Calculated properties

orthorhombic La5FeAg2 in Pbam, (010) slab, d_slab = 12.2 Å
functional: PBEsol+DMFT
Sommerfeld coefficient: 23.792 mJ/(mol K²)

trigonal VWSe2Te2 in P3m1
functional: PBEsol+DMFT
Sommerfeld coefficient: 21.486 mJ/(mol K²)

tetragonal Rh3CoGa4 in P4/mmm, (110) slab, d_slab = 4.2 Å
functional: PBEsol+DMFT
Sommerfeld coefficient: 52.448 mJ/(mol K²)

hexagonal MgNi3 in P63/mmc, (0001) slab, d_slab = 6.2 Å
functional: PBEsol+DMFT
Sommerfeld coefficient: 67.04 mJ/(mol K²)

triclinic CoPd2Ge8 in P-1
functional: PBEsol+DMFT
Sommerfeld coefficient: 9.13 mJ/(mol K²)

tetragonal MnCo5As in P4/mmm
functional: PBEsol+DMFT
Sommerfeld coefficient: 50.015 mJ/(mol K²)

monoclinic NaTlFe2S4 in Cm
functional: PBEsol+DMFT
remark: not the ground state
Sommerfeld coefficient: 20.624 mJ/(mol K²)

HfV2C in Cmmm
functional: PBEsol+DMFT
Sommerfeld coefficient: 8.184 mJ/(mol K²)